* Ni3Pt2Ga2 (C2/m): r²SCAN site-projected magnetic moment of Pt 0.04 μB
* NdPO4 (P6222): r²SCAN K/G 1.94, longitudinal sound velocity 6.47 km s⁻¹, vt 3.58 km s⁻¹, vm 3.99 km s⁻¹, Debye temperature TD 475 K, κL,min 1.2 W/(m·K)
* rock-salt TmAs (Fm-3m, No. 225): vdW-DF-cx (remark: 4f levels left out) theoretical energy band gap 0.00 eV
* Cu2InGe (P2_1/m, No. 11): r²SCAN D(EF) 0.30 per eV per atom
* K2TlCaBr5 (Cmc2_1, No. 36): r2SCAN+rVV10 average K Bader charge 0.85 e, average Tl Bader charge 0.65 e, average Ca Bader charge 1.56 e, average Br Bader charge -0.78 e
* Ba3SrNi4Si4 (I4mm, No. 107): GGA-PBEsol bulk modulus B 25 GPa
* Pr3IrO7 (Cmcm, No. 63): r²SCAN calculated density 7.70 g/cm^3
* BaMgIrSi (P4/nmm, No. 129): r²SCAN average Ba Bader charge 1.20 e, average Mg Bader charge -0.32 e, average Ir Bader charge -1.51 e, average Si Bader charge 0.63 e
* NaDySe2 (R-3m, No. 166): r2SCAN+rVV10 (remark: 4f levels left out) ΔE_hull 0.0 meV/atom, calculated density 5.70 g/cm^3
* Mn2RhSe4 (P1), neutral H interstitial, 35-atom cell, from the pure elements: r2SCAN+rVV10 (remark: doubtful: it includes the strain energy of another functional's geometry) defect formation energy 0.70 eV
* bcc V: HSE06 mean density of states in a window of roughly ±0.4 eV centred on EF 1.284 states/eV per atom
* Au3In/AlGaN2 (10-10) Schottky junction: r2SCAN with HSE06 band edges (remark: this method failed its lab check) n-type SBH 1.93 eV, p-type SBH 2.25 eV